DFT results

According to LDA, SnSi5C6 (P31m) has a unit cell volume (12 atoms) of 129.9 Å³. At the r2SCAN level, BaMg2O3 (Immm) shows a unit cell volume (Z = 2) of 158.6 Å³.